DFT results

B2 VRu | r2SCAN | direction-averaged coefficient of linear thermal expansion (CLTE) at 300 K 7.6 ppm/K | average linear thermal expansion coefficient between 300 and 1000 K 8.0 ppm/K | coefficient of thermal expansion at 300 K in the full quasiharmonic approximation 8.0 ppm/K | Grüneisen parameter γ at 300 K 1.89 | (∂P/∂T)_V at 300 K 5.6 MPa/K | relative volume increase due to zero-point motion 0.31 % of volume
normal spinel MnGa$_2$O$_4$ | r2SCAN+U | direction-averaged coefficient of linear thermal expansion (CLTE) at 300 K 6.7 ppm/K | average linear thermal expansion coefficient between 300 and 1000 K 8.2 ppm/K | coefficient of thermal expansion at 300 K in the full quasiharmonic approximation 6.8 ppm/K | Grüneisen parameter γ at 300 K 1.24 | (∂P/∂T)_V at 300 K 3.6 MPa/K | relative volume increase due to zero-point motion 0.76 % of volume
Fe$_2$MnAl (I4mm, no. 107) | r2SCAN | direction-averaged coefficient of linear thermal expansion (CLTE) at 300 K 12.8 ppm/K | electronic contribution to the thermal expansion coefficient 0.1 ppm/K | Grüneisen parameter γ at 300 K 1.41 | (∂P/∂T)_V at 300 K 4.3 MPa/K | relative volume increase due to zero-point motion 0.66 % of volume